First-principles data

With r2SCAN+U, we obtain for Y2W2O7 (C2/m) an elastic constant (C11) of 287 GPa, an elastic constant (C12) of 128 GPa, an elastic constant (C13) of 126 GPa, an elastic constant (C22) of 326 GPa, an elastic constant (C23) of 138 GPa and an elastic constant (C33) of 359 GPa.
Calculations on hexagonal LuFe6Sn6 (P6/mmm) with r2SCAN yield an elastic constant (C11) of 202 GPa, an elastic constant (C12) of 61.3 GPa, an elastic constant (C13) of 42.7 GPa, an elastic constant (C33) of 253 GPa and an elastic constant (C44) of 47.6 GPa.
With r2SCAN, we obtain for orthorhombic Ba2Ga3Sn (Fmmm) an elastic constant (C44) of 26.7 GPa, an elastic constant (C55) of 40.2 GPa and an elastic constant (C66) of 28.5 GPa.
Calculations on monoclinic iridium ditelluride (C2/m) with r2SCAN yield an elastic constant (C11) of 215 GPa, an elastic constant (C12) of 66.4 GPa, an elastic constant (C13) of 69.5 GPa, an elastic constant (C22) of 196 GPa, an elastic constant (C23) of 58.0 GPa and an elastic constant (C33) of 111 GPa.
Calculations on monoclinic C12H10Cu2N4O8 (P2_1/c) with r2SCAN+rVV10 yield an elastic constant (C46) of -3.3 GPa.
With r2SCAN, we obtain for YNiGa5 (P4/mmm) an elastic constant (C11) of 174 GPa, an elastic constant (C12) of 37.2 GPa, an elastic constant (C13) of 53.4 GPa, an elastic constant (C33) of 168 GPa, an elastic constant (C44) of 34.5 GPa and an elastic constant (C66) of 50.6 GPa.
Calculations on monoclinic Zr6Ga3C2N (C2/m) with r2SCAN yield an elastic constant (C44) of 92.0 GPa, an elastic constant (C55) of 90.6 GPa, an elastic constant (C66) of 105 GPa, an elastic constant (C15) of -39.8 GPa, an elastic constant (C25) of 40.2 GPa and an elastic constant (C35) of 0.5 GPa.
Calculations on Nb5AlP2 (I4/mcm) with r2SCAN yield an elastic constant (C11) of 336 GPa, an elastic constant (C12) of 123 GPa, an elastic constant (C13) of 111 GPa, an elastic constant (C33) of 352 GPa, an elastic constant (C44) of 120 GPa and an elastic constant (C66) of 111 GPa.
With r2SCAN, we obtain for rhombohedral KCd(NO2)3 (R3) an elastic constant (C11) of 51.5 GPa, an elastic constant (C12) of 27.3 GPa, an elastic constant (C13) of 28.8 GPa, an elastic constant (C33) of 45.3 GPa, an elastic constant (C44) of 20.2 GPa and an elastic constant (C14) of 7.5 GPa.
Calculations on tetragonal Ti5ZnAl4 (P4/mmm) with r2SCAN yield an elastic constant (C11) of 223 GPa, an elastic constant (C12) of 49.8 GPa, an elastic constant (C13) of 85.3 GPa, an elastic constant (C33) of 185 GPa, an elastic constant (C44) of 119 GPa and an elastic constant (C66) of 44.5 GPa.
Calculations on tetragonal Ag2CuSiS4 (I-4) with r2SCAN yield an elastic constant (C11) of 88.0 GPa, an elastic constant (C12) of 69.8 GPa, an elastic constant (C13) of 61.7 GPa, an elastic constant (C33) of 82.2 GPa, an elastic constant (C44) of 21.0 GPa and an elastic constant (C66) of 27.1 GPa.
Calculations on triclinic Cu3V2F12·12H2O (P-1) with r2SCAN+U yield an elastic constant (C44) of 14.9 GPa, an elastic constant (C55) of 15.5 GPa, an elastic constant (C66) of 17.5 GPa, an elastic constant (C14) of 3.8 GPa, an elastic constant (C15) of -1.8 GPa and an elastic constant (C16) of -5.8 GPa.
Calculations on orthorhombic fluorosulfuric acid (P2_12_12_1) with r2SCAN+rVV10 and r2SCAN yield an elastic constant (C11) of 24.6 GPa, an elastic constant (C12) of 5.9 GPa, an elastic constant (C13) of 4.6 GPa, an elastic constant (C22) of 16.7 GPa, an elastic constant (C23) of 9.2 GPa and an elastic constant (C33) of 59.6 GPa.
With r2SCAN, we obtain for orthorhombic Sr2Si5N8 (Pmn2_1) an elastic constant (C11) of 364 GPa, an elastic constant (C12) of 71.4 GPa, an elastic constant (C13) of 77.7 GPa, an elastic constant (C22) of 280 GPa, an elastic constant (C23) of 129 GPa and an elastic constant (C33) of 323 GPa.
With r2SCAN+rVV10, we obtain for triclinic AuGaTe3 (P-1) an elastic constant (C24) of 22.5 GPa, an elastic constant (C25) of -1.6 GPa, an elastic constant (C26) of 1.0 GPa, an elastic constant (C34) of 9.5 GPa, an elastic constant (C35) of -2.5 GPa and an elastic constant (C36) of 3.1 GPa.
With r2SCAN, we obtain for Ca3NiCu8 (R-3m) an elastic constant (C11) of 125 GPa, an elastic constant (C12) of 67.5 GPa, an elastic constant (C13) of 67.4 GPa, an elastic constant (C33) of 155 GPa, an elastic constant (C44) of 35.8 GPa and an elastic constant (C14) of 5.4 GPa.